## P6422 TaSi2(10-10) on R-3m Bi(01-12)
r2SCAN+rVV10 results
work per unit area to separate the interface into two free surfaces: 1.64 J/m²
shortest interfacial contact distance: 2.75 Å
contact potential difference: -0.169 eV

## GaSb/InAlAs (In content 93.75%) on GaSb(110)
HSE06 with spin–orbit coupling results
conduction band offset of In<sub>0.9375</sub>Al<sub>0.0625</sub>As with respect to GaSb: -0.881 eV
valence band offset of GaSb with respect to In<sub>0.9375</sub>Al<sub>0.0625</sub>As: 0.621 eV
theoretical E<sub>g</sub>(GaSb): 0.593 eV
theoretical E<sub>g</sub>(In<sub>0.9375</sub>Al<sub>0.0625</sub>As): 0.334 eV

## Li<sub>2</sub>RbPSe<sub>2</sub>S<sub>2</sub> (Fmm2)
r2SCAN meta-GGA results
mean atomic volume: 24.2 Å³/atom

## amorphous Ta54Nb21Zr15Hf10 oxide
r2SCAN+rVV10 results
remark: a learned potential made the glass
harmonic phonon specific heat at 100 K: 0.140 kJ/(kg K)
harmonic phonon specific heat at 150 K: 0.209 kJ/(kg K)
harmonic phonon specific heat at 200 K: 0.262 kJ/(kg K)
harmonic phonon specific heat at 250 K: 0.303 kJ/(kg K)
harmonic phonon specific heat at room temperature: 0.333 kJ/(kg K)
harmonic phonon specific heat at 400 K: 0.373 kJ/(kg K)

## ErSi on Si(001), with segregated P
r2SCAN meta-GGA results
γ<sub>int</sub>: 0.78 J/m²

## CuMo<sub>2</sub>SbO<sub>8</sub> (C2/c)
r2SCAN meta-GGA results
elastic shear modulus: 40.9 GPa
Young's modulus (Y): 104 GPa
Poisson's ratio (μ): 0.27
volumetric mass density: 5.73 g cm⁻³
B: 72.7 GPa
universal anisotropy factor A<sub>U</sub>: 0.55

## C<sub>6</sub>H<sub>6</sub>CdINO<sub>3</sub> (P-1)
HSE06 hybrid DFT results
theoretical band-gap energy: 4.27 eV

## Mn<sub>2</sub>CrO<sub>5</sub> (P-1)
r2SCAN meta-GGA results
μ<sub>0M</sub>: 0.59 T

## LaMnCuP<sub>2</sub> (I-4m2)
r2SCAN meta-GGA results
ρλ along the worst axis: 55.0 ×10⁻¹⁶ Ω m²

## Bi<sub>2</sub>FeTiO<sub>6</sub> (P2<sub>1</sub>/c)
r2SCAN+U shifted to the HSE06 gap results
zero-frequency electronic refractive index: 2.56
high-frequency relative permittivity: 6.56
refractive index at a wavelength of 589 nm: 2.73
double refraction at long wavelengths: 0.056
birefringence at 589 nm: 0.086
direct optical absorption onset E<sub>onset</sub> at 1 μm⁻¹: 2.63 eV

## Eu<sub>3</sub>Pd<sub>4</sub>As<sub>4</sub> (Pmmm), (001) slab, top layer a half-occupied layer of Eu, then As
r2SCAN meta-GGA results
Eu surface-atom displacement along the outward normal, referenced to the slab center: -0.30 Å

## Ga(010) contact to 1L GaSe
r2SCAN+rVV10 results
work of adhesion W<sub>adh</sub> for rigid separation: 0.292 J/m²
sheet-to-surface distance: 3.228 Å
WF of the contact: 4.755 eV